Q: What does r2SCAN give for Ni7AlAs2Te2 (I4/mmm, #139)?
A: The As quadrupolar coupling magnitude is 42.8 MHz and the frequency of the uppermost As NQR line is 21.4 MHz.

Q: What does r2SCAN give for Sr2Mn2P2N (C2/m, #12)?
A: The N quadrupolar coupling magnitude is 0.525 MHz and the frequency of the uppermost N NQR line is 0.446 MHz.

Task: estimate the r²SCAN+U result for Na3Cr(BO3)(PO4) (P21/m, #11).
Answer: B quadrupolar coupling magnitude 2.52 MHz, frequency of the uppermost B NQR line 1.29 MHz, P-site Vzz 0.38 ×10²¹ V/m² and EFG asymmetry (P) 0.19

Q: What does r2SCAN give for Ba3SrMg2 (P4/mmm, #123)?
A: The Mg quadrupolar coupling magnitude is 0.310 MHz and the frequency of the uppermost Mg NQR line is 0.093 MHz.

Task: estimate the r2SCAN result for Zr3NiIr2Zn2In (Amm2, #38).
Answer: Zn quadrupolar coupling magnitude 4.63 MHz, frequency of the uppermost Zn NQR line 1.27 MHz, In-site Vzz 5.97 ×10²¹ V/m², EFG asymmetry (In) 0.46, In quadrupolar coupling magnitude 111 MHz and frequency of the uppermost In NQR line 18.2 MHz

Task: estimate the r2SCAN result for MoRh6In (P4/mmm, #123).
Answer: In quadrupolar coupling magnitude 64.5 MHz and frequency of the uppermost In NQR line 10.8 MHz

Task: estimate the r2SCAN result for CaLaPdZn (Amm2, #38).
Answer: La quadrupolar coupling magnitude 15.1 MHz, frequency of the uppermost La NQR line 3.02 MHz, Pd-site Vzz 10.2 ×10²¹ V/m², EFG asymmetry (Pd) 0.95, Pd quadrupolar coupling magnitude 163 MHz and frequency of the uppermost Pd NQR line 43.5 MHz

Task: estimate the r²SCAN+rVV10 result for CrAsSe3 (Pnma, #62).
Answer: As quadrupolar coupling magnitude 102 MHz and frequency of the uppermost As NQR line 51.0 MHz

Task: estimate the r2SCAN result for K2B12F12·2H2O (P21/c, #14).
Answer: O quadrupolar coupling magnitude 9.35 MHz and frequency of the uppermost O NQR line 2.56 MHz

Q: What does r²SCAN+rVV10 give for SbNS2Cl8 (P21/c, #14)?
A: The N quadrupolar coupling magnitude is 3.99 MHz and the frequency of the uppermost N NQR line is 3.05 MHz.

Task: estimate the r2SCAN result for BaCu2SnS4 (C2, #5).
Answer: Cu quadrupolar coupling magnitude 50.6 MHz, frequency of the uppermost Cu NQR line 26.3 MHz, Sn-site Vzz 4.10 ×10²¹ V/m² and EFG asymmetry (Sn) 0.18

Q: What does r²SCAN+U give for Rb2CaPu3O12 (P-1, #2)?
A: The Ca quadrupolar coupling magnitude is 3.59 MHz and the frequency of the uppermost Ca NQR line is 0.735 MHz.

Q: What does r2SCAN give for Sc2TiZnO (P4/mmm)?
A: The Ti quadrupolar coupling magnitude is 23.4 MHz, the frequency of the uppermost Ti NQR line is 5.01 MHz, the Zn-site Vzz is -0.34 ×10²¹ V/m², the EFG asymmetry (Zn) is 0.00, the Zn quadrupolar coupling magnitude is 0.997 MHz and the frequency of the uppermost Zn NQR line is 0.299 MHz.

Task: estimate the r²SCAN+U result for CuCoP2O7 (P1, #1).
Answer: Co quadrupolar coupling magnitude 88.9 MHz and frequency of the uppermost Co NQR line 17.6 MHz

Task: estimate the r2SCAN result for WC-type TaAs.
Answer: As quadrupolar coupling magnitude 3.02 MHz and frequency of the uppermost As NQR line 1.51 MHz

Task: estimate the r2SCAN result for La2Ir2Zn (C2/c, #15).
Answer: Zn quadrupolar coupling magnitude 24.8 MHz and frequency of the uppermost Zn NQR line 7.29 MHz